{"formula": "ScZnIn2", "sg": "P4/mmm", "xc": "r²SCAN", "second-order elastic constant C11 [GPa]": 134, "second-order elastic constant C12 [GPa]": 46.1, "second-order elastic constant C13 [GPa]": 44.7, "second-order elastic constant C33 [GPa]": 135, "second-order elastic constant C44 [GPa]": 49.9, "second-order elastic constant C66 [GPa]": 51.4}